Calculated properties

formula	space group	system	theory	remark	result	observed
tetragonal BaO2	I4/mmm	+1.2% shear strain between [001] and [110]	GGA-PBEsol	-	minimum optical phonon frequency ω_min at the Γ point (imaginary modes negative) 161.4 cm-1; average electronic part of the relative permittivity 3.675; n∞ (orientational average) 1.917	unstrained BaO2 (I4/mmm): refractive index = 1.85 (at 589 nm, greatest principal value)
LaYNi₃	Cmcm, No. 63	-	r²SCAN	-	net spin moment 0.00 μ_B/atom	-
Sn₀.₅₈Ge₀.₂₈In₀.₁₄O₁.₉₃ glass	-	-	r2SCAN+rVV10	a learned potential made the glass; this method failed its lab check; its conductivities tend to be low	κAF(600 K) 0.821 W m⁻¹ K⁻¹	-
Sr₂Pd₃InSb₄	P4̄m2, No. 115	-	r2SCAN+rVV10	-	Im ε_inter at ħω = 0.5 eV 42; Im ε_inter at ħω = 0.75 eV 22; Im ε_inter at ħω = 1 eV 14; Im ε_inter at ħω = 1.25 eV 14; Im ε_inter at ħω = 1.5 eV 12; Im ε_inter at ħω = 2 eV 12	-
Sc4CuZn	P4/mmm	-	r²SCAN	-	λ_dip (reflectance) 650 nm; reflectance at the dip 48 %	-
Mo2O3	R-3c	transition: Néel	HSE06 fit to orders, Monte Carlo	-	Néel point from a fit to magnetic orders with the HSE06 hybrid functional 1087 K	-
CaRh₂Ga₂B	P4/mmm, No. 123	-	r²SCAN	-	occupation n_4d per Rh atom 8.3; occupied Rh 4d band centre relative to EF -3.66 eV; occupation n_4s per Ga atom 1.2; occupied Ga 4s band centre relative to EF -7.29 eV; occupation n_4p per Ga atom 2.3; occupied Ga 4p band centre relative to EF -3.35 eV	-
ZrRuTe	F4̄3m, No. 216	at 300 kelvin	r²SCAN	-	wavenumber below which modes carry 50% of the heat in a polycrystal with 100 nm grains 104 cm-1; wavenumber below which modes carry 90% of the heat in a polycrystal with 100 nm grains 170 cm-1	-
P6₃/mmc Ti₂GaC(0001) deposited on Im3̄m Cr(110), fit 2	-	-	r2SCAN+rVV10	-	interface separation energy 4.77 J m⁻²; shortest film–substrate distance 2.65 Å	-
Y6SbTe3S2	C2/m	(010) surface, 18.5 Å film	GGA-PBEsol	-	surface energy 1.05 J m⁻²	-
Pd₃Te₂	Cmcm, No. 63	-	PBEsol + SOC	-	ρ (I ∥ a) at 300 K 36 μΩ cm; 300 K resistivity in the b direction 80 μΩ cm; electrical resistivity along the c axis at 300 K 31 μΩ cm	-
P-3m1 Ba3MgNb2O9(01-11) on Pm-3m SrTiO3(100)	-	-	r2SCAN+rVV10	-	interface separation energy 2.74 J m⁻²; shortest film–substrate distance 1.86 Å; potential step due to the interface dipole -3.03 eV	-